CuZrGeP (space group P4/nmm) was studied in r²SCAN, where its electron occupation of the 4d subshell per zirconium atom equals 3.2, its centroid of the occupied Zr 4d PDOS (E<sub>F</sub> = 0) equals -3.24 eV, its electron occupation of the 3d subshell per copper atom equals 9.7, its centroid of the occupied Cu 3d PDOS (E<sub>F</sub> = 0) equals -4.08 eV, its electron occupation of the 4s subshell per germanium atom equals 1.3 and its centroid of the occupied Ge 4s PDOS (E<sub>F</sub> = 0) equals -9.16 eV.
Within r²SCAN, H<sub>3</sub>O<sub>5</sub>LiS (space group Pna2<sub>1</sub>) is found to have an electron occupation of the 1s subshell per hydrogen atom of 0.4, a mean energy of the filled hydrogen 1s states measured from the valence band edge of -8.32 eV, an electron occupation of the 3p subshell per sulfur atom of 1.2, a mean energy of the filled sulfur 3p states measured from the valence band edge of -5.73 eV, an electron occupation of the 2p subshell per oxygen atom of 4.9 and a mean energy of the filled oxygen 2p states measured from the valence band edge of -3.06 eV.